[DFT (PBEsol)] Sr2MgGa2As4 in C2/m: cell volume = 419.9 Å³, number of atoms in the cell = 18, volume per atom = 23.33 Å³
[MACE-MPA-0+D3(BJ) (machine-learned potential)] ScPb2TaO6 in P21/c: volume of the unit cell (Z = 2) = 270.2 Å³
[r²SCAN+rVV10] BaYBr4 in C2/c: volume of the unit cell (Z = 4) = 749.8 Å³, volume per atom = 31.24 Å³
[rev-vdW-DF2] GaAlPBi in Pmn21: unit cell volume = 207.7 Å³, number of formula units Z = 2, volume per atom = 25.97 Å³
[PET-OMat-S+D3(BJ) (machine-learned potential)] In3PAs2 in Pmm2: unit-cell volume (Z = 2) = 330.5 Å³
[DFT (r2SCAN)] Mg2HgZnS4 in R3m: cell volume V (hexagonal axes) = 544.3 Å³, number of atoms in the cell = 24
[DFT (PBE)] In2ZrF6 in Pnnm: unit cell volume = 490.5 Å³, number of atoms in the cell = 18, volume per atom = 27.25 Å³
[PBE+D3(BJ)] AgIn in C2/m: conventional cell volume = 82.04 Å³, number of formula units Z = 2
[SevenNet-0 (machine-learned potential)] KAsF6 in R-3: unit cell volume (hexagonal axes, Z = 3) = 365.7 Å³
[r²SCAN+rVV10] NTe in P-6m2: unit cell volume (2 atoms) = 29.83 Å³, volume per atom = 14.92 Å³
[DFT (PBE)] Si7Ge in P-43m: cell volume V = 167.1 Å³, number of atoms in the cell = 8, volume per atom = 20.89 Å³
[revPBE] K2FeGe3Se8 in P21 (remark: it relaxed far from the starting structure): unit-cell volume (56 atoms) = 1920 Å³
[DFT (PBEsol)] wurtzite InN: cell volume = 62.13 Å³, number of formula units Z = 2
[DFT (PBE)] Cr2Cu2C in P4/mmm (remark: not the ground state; doubtful): volume of the conventional unit cell = 60.05 Å³, number of formula units Z = 1
[DFT (PBE)] Mg3Zn5O8 in Pm: unit cell volume (16 atoms) = 205.9 Å³, volume per atom = 12.87 Å³
[PET-OMat-S (machine-learned potential)] Sr2PbMoO6 in Fm-3m: cell volume V = 639.0 Å³, number of formula units Z = 4